PET-OMat-S (machine-learned potential) predicts that FeCo₂Ni [Pmm2] has a unit cell volume (4 atoms) of 44.13 Å³ and a volume per atom of 11.03 Å³.

GFN1-xTB (tight binding) gives wurtzite Si₀.₅Ge₀.₅ a unit cell volume (4 atoms) of 92.65 Å³.

PET-OMat-S (machine-learned potential) predicts that CaNiZn [Imma] has a volume of the unit cell (12 atoms) of 211.8 Å³.

LDA gives ZrGeSi [F222] a cell volume (24 atoms) of 397.8 Å³.

PBEsol predicts that ordered In₀.₅Al₀.₅P [P4̄m2] has a conventional cell volume (4 atoms) of 90.98 Å³.

PBE predicts that rutile hafnium oxide [P4₂/mnm] has a volume of the unit cell of 76.85 Å³ and a number of formula units Z of 2.

MACE-MPA-0 (machine-learned potential) gives CoGa2Al6 [Immm] a unit cell volume (Z = 2) of 307.8 Å³.

SOGGA predicts that CsLiNiF₆ [P312] has a cell volume (Z = 1) of 144.4 Å³.

r2SCAN+rVV10 gives C22H12N2O2S [P-1] a cell volume V (78 atoms) of 760.5 Å³.

r2SCAN gives SrTmNpO6 [P-31c] a unit cell volume of 286.7 Å³ and a number of atoms in the cell of 18.

PBEsol gives Ba4Sn3Ge9 [Cm] a unit-cell volume of 806.1 Å³, a number of formula units Z of 2 and a volume per atom of 25.19 Å³.

LDA gives Na₆Ga₂As₃P [Cm] (remark: doubtful: it relaxed to a cell whose proportions differ from the given one's by over 8%) a volume of the conventional unit cell of 532.1 Å³ and a number of formula units Z of 2.